Q: What does PBE give for Cs2Sn2Cl3Br3 (P-4m2)?
A: The cell volume is 386.5 Å³ and the number of formula units Z is 1.

Q: What does r2SCAN give for TlAuCl6 (#216)?
A: The unit cell volume is 958.4 Å³ and the number of formula units Z is 4.

Task: estimate the rMS-RPBEl result for Cu2Pt (#227).
Answer: unit cell volume 300.1 Å³ and number of formula units Z 8

Q: What does PBEsol give for NiFe (R-3m)?
A: The conventional cell volume (hexagonal axes) is 64.45 Å³, the number of formula units Z is 3 and the volume per atom is 10.74 Å³.

Q: What does r²SCAN-L give for Au2In2Te3Se (#1)?
A: The volume of the unit cell is 251.6 Å³, the number of atoms in the cell is 8 and the volume per atom is 31.45 Å³.

Task: estimate the r2SCAN result for VW (#129).
Answer: unit cell volume 58.16 Å³, number of formula units Z 2 and volume per atom 14.54 Å³

Task: estimate the MACE-MPA-0 (machine-learned potential) result for Cu (Fm-3m).
Answer: unit cell volume (4 atoms) 48.22 Å³ and volume per atom 12.06 Å³

Q: What does r²SCAN+rVV10 give for lanthanum ditelluride (#71)?
A: The unit cell volume (12 atoms) is 424.0 Å³.

Q: What does r2SCAN give for Rb6Pd2O5 (#8)?
A: The conventional cell volume is 592.5 Å³, the number of formula units Z is 2 and the volume per atom is 22.79 Å³.

Task: estimate the r2SCAN result for Sc3IrO6 (R-3).
Answer: conventional cell volume (hexagonal axes) 703.2 Å³ and number of atoms in the cell 60

Q: What does PET-MAD-S 1.6 (machine-learned potential) give for CaPdAl (#129)?
A: The unit-cell volume (6 atoms) is 129.6 Å³.

Task: estimate the r²SCAN+U result for Ba3Nb2MoO9 (#164).
Answer: conventional cell volume 208.4 Å³ and number of formula units Z 1

Task: estimate the r2SCAN result for Co4NiPt4 (#12).
Answer: unit cell volume 235.6 Å³ and number of atoms in the cell 18

Q: What does SevenNet-0 (machine-learned potential) give for ZrAg4 (#71)?
A: The cell volume (Z = 2) is 190.6 Å³ and the volume per atom is 19.06 Å³.

Task: estimate the r2SCAN result for Na3Pb5 (I4122).
Answer: unit cell volume (Z = 4) 920.0 Å³ and volume per atom 28.75 Å³

Task: estimate the r²SCAN+rVV10 result for Pa2GeS6 (#58).
Answer: volume of the conventional unit cell 457.4 Å³ and number of atoms in the cell 18

Task: estimate the r²SCAN+rVV10 result for C17H18N2S2 (P-1).
Answer: unit cell volume (78 atoms) 761.3 Å³

Task: estimate the PET-OMat-S (machine-learned potential) result for PbMgSeTe (#160).
Answer: unit cell volume (hexagonal axes) 337.7 Å³ and number of formula units Z 3

Q: What does PBE give for La2BiAlO6 (#123)?
A: The conventional cell volume is 144.7 Å³ and the number of formula units Z is 1.

Task: estimate the r2SCAN result for Ga4AlP3As2 (#160).
Answer: volume of the conventional unit cell (hexagonal axes, 30 atoms) 638.1 Å³

Task: estimate the r²SCAN+rVV10 result for KSi25P5 (Imm2).
Answer: cell volume (62 atoms) 1268 Å³

Q: What does r2SCAN give for BaSc2As2 (I4/mmm)?
A: The unit-cell volume is 271.5 Å³ and the number of atoms in the cell is 10.

Q: What does r2SCAN give for lithium hexafluorozirconate (#70)?
A: The unit-cell volume (72 atoms) is 905.8 Å³.

Task: estimate the r2SCAN result for Sr2P2O2Se3 (C2/m).
Answer: unit-cell volume (Z = 2) 388.0 Å³

Task: estimate the MACE-MPA-0 (machine-learned potential) result for PbSc2B2Se7 (R32).
Answer: conventional cell volume (hexagonal axes, 36 atoms) 1247 Å³

Task: estimate the revPBE+D3 result for chalcopyrite AgInS2 (I-42d).
Answer: cell volume V (16 atoms) 384.5 Å³ and volume per atom 24.03 Å³

Q: What does PBEsol give for CoPd2 (#139)?
A: The volume of the conventional unit cell is 79.91 Å³ and the number of atoms in the cell is 6.

Task: estimate the r2SCAN result for Cs2Fe2AsP (#99).
Answer: conventional cell volume 208.6 Å³ and number of atoms in the cell 6

Q: What does r²SCAN+SOC give for strontium mononitride (#12)?
A: The unit cell volume (Z = 8) is 343.0 Å³ and the volume per atom is 21.44 Å³.

Q: What does r2SCAN give for arsenic pentaselenide (#43)?
A: The cell volume (56 atoms) is 1865 Å³.

Q: What does MACE-MPA-0 (machine-learned potential) give for RhAl3 (P4/mmm)?
A: The unit-cell volume (Z = 1) is 60.82 Å³.

Task: estimate the r²SCAN+rVV10 result for RbTlCu2Se2 (#63).
Answer: unit-cell volume (Z = 4) 647.0 Å³